AlPt2TiSr in No. 119, (103) surface plane, Al termination above Pt
functional: r²SCAN
WF: 3.6 eV

RuMn3Sc2 in No. 12, (110) surface plane, Mn termination above Sc
functional: r²SCAN
WF: 3.5 eV

Mn2CrSrF8 in No. 65, (100) surface plane, 3.5 Å thick
functional: r²SCAN
remark: not the ground state
WF: 3.9 eV

half-Heusler SnCoTa, (311) surface plane, Co termination above Ta
functional: r²SCAN
WF: 3.7 eV

Co7Al3 in C2/m, (101) surface
functional: r²SCAN
WF: 4.8 eV

Rh3YB2 in No. 191, (10-10) surface plane, YRh termination above B
functional: r²SCAN
WF: 4.3 eV

CaZnGe in P63/mmc, (11-20) surface, 6.4 Å film
functional: r2SCAN+SOC
WF: 4.1 eV

Rh2ZnGe in Fm-3m, (111) surface, ending in Zn over Rh
functional: r²SCAN
WF: 4.3 eV

SnBa3O in No. 74, (011) surface plane, a half-occupied layer of O termination above Ba
functional: r2SCAN+rVV10
WF: 2.5 eV

SnMgCu2Te4 in No. 82, (103) surface plane, Te termination above Cu
functional: r2SCAN+rVV10
WF: 5.3 eV

Ga2TiMg in No. 123, (001) surface plane
functional: r²SCAN
WF: 3.7 eV

Rh5CoMg2B2 in No. 127, (210) surface plane, Mg termination above Rh (out of CoRh3) and Mg
functional: r²SCAN
WF: 4.4 eV